[r²SCAN] CaMg2Au4 (I4/mmm): shear modulus = 28.4 GPa, elastic modulus (E) = 76.6 GPa, Poisson's ratio (μ) = 0.35, density = 10.6 g/cm3, bulk modulus under hydrostatic loading = 84.4 GPa, universal elastic anisotropy (A_U) = 0.74
[r²SCAN] Ca4ZnSn2 (R-3m): shear modulus = 26.4 GPa, elastic modulus (E) = 63.3 GPa, Poisson's ratio (μ) = 0.20, density = 3.59 g/cm3, bulk modulus under hydrostatic loading = 35.2 GPa, universal elastic anisotropy (A_U) = 0.00
[r²SCAN] Zn2Sn2As3N (C2): shear modulus = 40 GPa, elastic modulus (E) = 101 GPa
[r2SCAN+rVV10] PbTi2O6 (Pbcn): shear modulus = 77 GPa, elastic modulus (E) = 203 GPa
[r²SCAN] YPd2In2 (P21/m): shear modulus = 36.1 GPa, elastic modulus (E) = 96.4 GPa, Poisson's ratio (μ) = 0.33, density = 8.29 g/cm3, bulk modulus under hydrostatic loading = 96.2 GPa, universal elastic anisotropy (A_U) = 0.35
[r²SCAN] BaZnGe (P63/mmc): shear modulus = 33.2 GPa, elastic modulus (E) = 80.1 GPa, Poisson's ratio (μ) = 0.21, density = 5.52 g/cm3, bulk modulus under hydrostatic loading = 45.3 GPa, universal elastic anisotropy (A_U) = 0.12
[r²SCAN] LaRu2B6 (Immm): shear modulus = 140 GPa, elastic modulus (E) = 352 GPa, Poisson's ratio (μ) = 0.26, density = 7.26 g/cm3, bulk modulus under hydrostatic loading = 242 GPa, universal elastic anisotropy (A_U) = 0.30
[r2SCAN+rVV10] C4H6O7Sr (P21): shear modulus = 18.3 GPa, elastic modulus (E) = 45.2 GPa, Poisson's ratio (μ) = 0.23, density = 2.39 g/cm3, bulk modulus under hydrostatic loading = 27.5 GPa, universal elastic anisotropy (A_U) = 1.1
[r²SCAN] Zr8C4O3 (C2/m): shear modulus = 125 GPa, elastic modulus (E) = 310 GPa, Poisson's ratio (μ) = 0.24, density = 6.80 g/cm3, bulk modulus under hydrostatic loading = 201 GPa, universal elastic anisotropy (A_U) = 0.06
[r²SCAN] K2AuP (Cmcm): shear modulus = 11 GPa, elastic modulus (E) = 30 GPa
[r2SCAN+U] LiAlMo4O8 (F-43m): shear modulus = 51 GPa, elastic modulus (E) = 137 GPa
[r²SCAN] YSc2N3 (C2/m): shear modulus = 147 GPa, elastic modulus (E) = 352 GPa